Crystal, Symmetry, Theory, Remark, Result
elpasolite cesium sodium lanthanum chloride, -, PET-MAD-S 1.6 (machine-learned potential), -, volume of the unit cell (Z = 4) 1324 Å³
Cu1 Rh3 Zr2, "P-3m1, No. 164", r2SCAN, -, volume of the conventional unit cell (6 atoms) 95.10 Å³; volume per atom 15.85 Å³
Li8 Mg1 Ni1, "P4/nmm, No. 129", r2SCAN, -, unit-cell volume 375.4 Å³; number of formula units Z 2
Mg6 Se8 Ti1, "Fm-3m, No. 225", r2SCAN+rVV10, -, volume of the conventional unit cell (60 atoms) 1274 Å³
Co1 Mo3, "Immm, No. 71", EAM (force field), not the ground state, conventional cell volume 119.7 Å³; number of formula units Z 2
nickel(III) fluoride (NiF₃), "Pm-3m, No. 221", r2SCAN, -, unit cell volume 50.52 Å³; number of formula units Z 1
Be1 Mg1 Se6 Zn4, "P3m1, No. 156", PBEsol+U, -, unit-cell volume 258.5 Å³; number of atoms in the cell 12; volume per atom 21.54 Å³
CaCu2O4, Pbcm, r2SCAN+U, -, unit cell volume (28 atoms) 318.6 Å³
Ga2 S1 Te2, "I4₁md, No. 109", AM05, -, unit cell volume 685.1 Å³; number of formula units Z 4
Nb, Im-3m, PET-OMAD-S (machine-learned potential), -, volume of the unit cell 35.08 Å³; number of atoms in the cell 2
As1 Au1, "Cmcm, No. 63", LDA, doubtful: it relaxed to a cell whose proportions differ from the given one's by over 8%, volume of the conventional unit cell (Z = 4) 161.6 Å³
CdGa2S4, P-42m, HSE06+D3, -, volume of the unit cell (Z = 1) 153.0 Å³
zincblende zinc(II) sulfide, "F-43m, No. 216", Stillinger-Weber (force field), -, conventional cell volume 158.0 Å³; number of atoms in the cell 8
NaLa2RuO6, P21/c, PBE, -, unit cell volume 273.6 Å³; number of atoms in the cell 20
Li4 Nb3 O16 Sb2 V3, "Cm, No. 8", r2SCAN+U, -, unit-cell volume 666.4 Å³; number of formula units Z 2
SnSi11, P3m1, PBEsol, -, unit cell volume (12 atoms) 252.5 Å³
C1 Si3 Sn2, "P3m1, No. 156", LDA, -, volume of the unit cell 124.6 Å³; number of formula units Z 1
Lu1 Se4 V1, "I4₁/a, No. 88", HSE06, -, unit cell volume 583.4 Å³; number of formula units Z 4
VReO3F2, Cmcm, PBE+U, -, volume of the conventional unit cell (Z = 4) 376.3 Å³
Br6 Ge1 Sr1, "R-3m, No. 166", HSE06, doubtful: it relaxed to a cell whose proportions differ from the given one's by over 8%, unit-cell volume (hexagonal axes) 1023 Å³; number of atoms in the cell 24
CuAl, Pm-3m, RPBE, -, conventional cell volume 27.65 Å³; number of formula units Z 1
Cd2SnSiP4, I-4, r2SCAN+rVV10, -, cell volume (16 atoms) 369.3 Å³; volume per atom 23.08 Å³
cesium hexafluorobromate(V) (CsBrF₆), "R-3, No. 148", PBEsol, -, volume of the conventional unit cell (hexagonal axes) 438.6 Å³; number of formula units Z 3
Pb3 Se3 Sn1 Te1, "Amm2, No. 38", r2SCAN, -, cell volume V (Z = 2) 483.9 Å³